Calculated properties

Task: estimate the DFT (r2SCAN) result for BiNiSe (P213).
Answer: Cv (T = 50 K) 28.2 J/(mol K), Cv (T = 100 K) 54.6 J/(mol K), Cv (T = 200 K) 68.7 J/(mol K), Cv (T = 298 K) 72.0 J/(mol K), Cv (T = 600 K) 74.1 J/(mol K) and Cv (T = 1000 K) 74.7 J/(mol K)

Task: estimate the DFT (r2SCAN) result for Sn3Pt2Y3 (Cmcm).
Answer: E_hull 20 meV per atom, atomization energy per atom 5.27 eV per atom, Fermi-level density of states 0.29 per eV per atom, band-structure Sommerfeld coefficient γ_band 5.44 mJ/(mol K²), density 8.99 g/cm3 and spin-orbit-corrected formation energy per atom -1.070 eV per atom

Task: estimate the DFT (r2SCAN) result for Ni5Ca4P5 (Cmcm).
Answer: E_hull 33 meV per atom, atomization energy per atom 4.43 eV per atom, Fermi-level density of states 0.46 per eV per atom, band-structure Sommerfeld coefficient γ_band 15.3 mJ/(mol K²) and density 4.45 g/cm3

Q: What does DFT (r2SCAN) give for hexagonal diplatinum silicide (Pt2Si)?
A: The E_hull is 122 meV per atom, the atomization energy per atom is 5.99 eV per atom, the Fermi-level density of states is 0.18 per eV per atom, the band-structure Sommerfeld coefficient γ_band is 1.29 mJ/(mol K²), the density is 15.9 g/cm3 and the spin-orbit-corrected formation energy per atom is -0.602 eV per atom.
Experimentally, it has a density of 16.271 g/cm³ (β, Fe2P type, X-ray density). Experimentally, Pt2Si (I4/mmm) has a formation enthalpy of -213.4 kJ/mol.

Q: What does PBEsol+DMFT give for the (001) surface of GdRuO4 (P21/c) (10.8 Å film) (remark: not the ground state)?
A: The electronic specific-heat coefficient γ is 14.550 mJ/(mol K²).

Q: What does DFT (r2SCAN) give for Mg5Ag5Ga2 (C2/m)?
A: The E_hull is 44 meV per atom, the atomization energy per atom is 2.52 eV per atom, the Fermi-level density of states is 0.27 per eV per atom, the band-structure Sommerfeld coefficient γ_band is 7.6 mJ/(mol K²) and the density is 6.17 g/cm3.

Task: estimate the r²SCAN+U result for MoBaSbO6 (P312).
Answer: Cv (T = 50 K) 37.8 J/(mol K), Cv (T = 100 K) 77.4 J/(mol K), Cv (T = 200 K) 135.9 J/(mol K), Cv (T = 298 K) 170.1 J/(mol K), Cv (T = 600 K) 207.9 J/(mol K) and Cv (T = 1000 K) 217.8 J/(mol K)

Task: estimate the DFT (r2SCAN) result for Li2Rb2GeO4 (P-1).
Answer: Cv (T = 50 K) 46.8 J/(mol K), Cv (T = 100 K) 88.2 J/(mol K), Cv (T = 200 K) 144.9 J/(mol K), Cv (T = 298 K) 175.5 J/(mol K), Cv (T = 600 K) 208.8 J/(mol K) and Cv (T = 1000 K) 218.7 J/(mol K)

Q: What does DFT-PBEsol give for cotunnite (plumbous chloride) (PbCl2) (under 4 GPa pressure)?
A: The min. optical phonon freq. at Γ (imag. as negative) is 29.30 cm-1, the mean linear expansion coefficient α at 300 K is 17.22 ppm/°C, the Grüneisen parameter at 300 K is 1.640, the constant-pressure heat capacity at 300 K is 73.74 J/(mol K) and the entropy S at T = 298.15 K is 123.03 J/(mol K).
Experiment gives PbCl2 (Pnma) at ambient pressure a linear thermal expansion coefficient of 31 10⁻⁶/K (293 to 393 K), a heat capacity of 76.99 J/(mol K) (298 K) and a standard entropy of 32.5 cal/(mol K) (single crystal, 298 K, emf cell measurements).

Q: What does r²SCAN+rVV10 give for amorphous Si57Ca24Ba19 oxide (remark: a learned potential made the glass)?
A: The lattice vibrational entropy at 300 K is 2.24 k_B per atom and the zero-point vibrational energy (ZPVE) is 85.2 meV per atom.

Task: estimate the PBEsol+DMFT result for InNi2CoSb (P-6m2).
Answer: electronic specific-heat coefficient γ 17.520 mJ/(mol K²)

Task: estimate the PBEsol+DMFT result for Al3Co (P63/mmc).
Answer: electronic specific-heat coefficient γ 1.864 mJ/(mol K²)

Task: estimate the DFT (r2SCAN) result for Ag5PtPd6 (Immm).
Answer: E_hull 28 meV per atom, atomization energy per atom 3.76 eV per atom, Fermi-level density of states 0.69 per eV per atom, band-structure Sommerfeld coefficient γ_band 19.4 mJ/(mol K²), density 12 g/cm3 and spin-orbit-corrected formation energy per atom -0.045 eV per atom

Q: What does DFT (r2SCAN) give for Lu2Ba3O7 (I4/mmm)?
A: The E_hull is 71 meV per atom, the atomization energy per atom is 5.89 eV per atom, the Fermi-level density of states is 0.33 per eV per atom, the band-structure Sommerfeld coefficient γ_band is 9.4 mJ/(mol K²) and the density is 7.24 g/cm3.

Task: estimate the DFT (r2SCAN) result for ZrFe4B2 (P42/mnm).
Answer: E_hull 152 meV per atom, atomization energy per atom 5.55 eV per atom, Fermi-level density of states 0.52 per eV per atom, band-structure Sommerfeld coefficient γ_band 8.61 mJ/(mol K²) and density 7.24 g/cm3

Task: estimate the DFT (r2SCAN) result for Al2Nb2Zr (P4/mbm).
Answer: E_hull 63 meV per atom, atomization energy per atom 5.51 eV per atom, Fermi-level density of states 0.59 per eV per atom, band-structure Sommerfeld coefficient γ_band 6.90 mJ/(mol K²) and density 6.07 g/cm3

Task: estimate the DFT-PBEsol result for ordered Ba0.5Ca0.5WO4 (I-4).
Answer: mean high-frequency relative permittivity 3.748, mean linear expansion coefficient α at 300 K 14.15 ppm/°C, Grüneisen parameter at 300 K 1.343, constant-pressure heat capacity at 300 K 117.66 J/(mol K), entropy S at T = 298.15 K 147.78 J/(mol K) and direction-averaged n(0) 1.936

Task: estimate the r²SCAN+rVV10, quasi-harmonic to first order, at constant pressure, with the electrons' part, if any result for La2YO3 (P-3m1).
Answer: r2SCAN-calculated heat capacity Cp at 300 K 136.2 J/(mol K)

Task: estimate the DFT (r2SCAN) result for ThCr2Si2-type Pd2LaAs2.
Answer: E_hull 24 meV per atom, atomization energy per atom 4.56 eV per atom, Fermi-level density of states 0.30 per eV per atom, band-structure Sommerfeld coefficient γ_band 3.55 mJ/(mol K²) and density 8.51 g/cm3
Measurements on it find a Sommerfeld coefficient of 5.55 mJ/(mol K²) (ThCr2Si2 type, collapsed tetragonal, specific heat).

Task: estimate the DFT (r2SCAN) result for ZnPt4Fe3 (Pmmm).
Answer: E_hull 35 meV per atom, atomization energy per atom 5.15 eV per atom, Fermi-level density of states 0.46 per eV per atom, band-structure Sommerfeld coefficient γ_band 8.72 mJ/(mol K²), density 14.99 g/cm3 and spin-orbit-corrected formation energy per atom -0.362 eV per atom

Task: estimate the r²SCAN+rVV10 result for ZnRb2Cs2As2 (R-3m).
Answer: phonon entropy at 50 K 97.3 J/(mol K), phonon entropy at 100 K 191.8 J/(mol K), phonon entropy at 200 K 302.4 J/(mol K), phonon entropy at 298 K 370.3 J/(mol K), phonon entropy at 600 K 490.7 J/(mol K) and phonon entropy at 1000 K 579.6 J/(mol K)

Task: estimate the DFT (r2SCAN) result for Al2Co4TiSc (P4/mmm).
Answer: E_hull 0.0 meV per atom, atomization energy per atom 4.88 eV per atom, Fermi-level density of states 0.24 per eV per atom, band-structure Sommerfeld coefficient γ_band 4.48 mJ/(mol K²) and density 6.21 g/cm3

Q: What does PET-OMAD-S (machine-learned potential) give for Ti6InPb (Pm-3)?
A: The min. optical phonon freq. at Γ (imag. as negative) is 76.25 cm-1, the mean linear expansion coefficient α at 300 K is 12.11 ppm/°C, the Grüneisen parameter at 300 K is 1.743, the constant-pressure heat capacity at 300 K is 193.12 J/(mol K) and the entropy S at T = 298.15 K is 271.92 J/(mol K).

Q: What does DFT (r2SCAN) give for LaFeRhP2 (I-4m2)?
A: The E_hull is 46 meV per atom, the atomization energy per atom is 5.20 eV per atom, the Fermi-level density of states is 0.72 per eV per atom, the band-structure Sommerfeld coefficient γ_band is 8.55 mJ/(mol K²) and the density is 6.87 g/cm3.

Q: What does PBEsol+DMFT give for the Sn2Ti6O (1 1 1) surface (Fm-3m) (t_film = 9.5 Å)?
A: The electronic specific-heat coefficient γ is 53.721 mJ/(mol K²).

Task: estimate the PBEsol+DMFT result for TaNi (Pm-3m).
Answer: electronic specific-heat coefficient γ 7.322 mJ/(mol K²)

Task: estimate the DFT (r2SCAN) result for Pt5Ni5W2 (C2/m).
Answer: E_hull 59 meV per atom, atomization energy per atom 5.79 eV per atom, Fermi-level density of states 0.75 per eV per atom, band-structure Sommerfeld coefficient γ_band 21.2 mJ/(mol K²), density 16.9 g/cm3 and spin-orbit-corrected formation energy per atom -0.149 eV per atom

Task: estimate the DFT (r2SCAN) result for Ga4Mg2Ge (I4/mmm).
Answer: E_hull 56 meV per atom, atomization energy per atom 2.76 eV per atom, Fermi-level density of states 0.22 per eV per atom, band-structure Sommerfeld coefficient γ_band 3.57 mJ/(mol K²) and density 5.04 g/cm3

Q: What does PBEsol+DMFT give for PdNiBaP4 (I-4m2) (uniaxially strained by -1.5% along [100], zero transverse strain)?
A: The electronic specific-heat coefficient γ is 5.334 mJ/(mol K²).

Task: estimate the DFT (r2SCAN) result for CoYCa (Cmcm).
Answer: E_hull 39 meV per atom, atomization energy per atom 3.68 eV per atom, Fermi-level density of states 0.59 per eV per atom, band-structure Sommerfeld coefficient γ_band 4.17 mJ/(mol K²) and density 3.66 g/cm3

Q: What does DFT (r2SCAN) give for Mn3Nb2Si (P63/mmc)?
A: The E_hull is 21 meV per atom, the atomization energy per atom is 4.85 eV per atom, the Fermi-level density of states is 0.83 per eV per atom, the band-structure Sommerfeld coefficient γ_band is 11.76 mJ/(mol K²) and the density is 7.67 g/cm3.

Q: What does PBEsol+DMFT give for ScPd2Ga4 (R-3m)?
A: The electronic specific-heat coefficient γ is 6.041 mJ/(mol K²).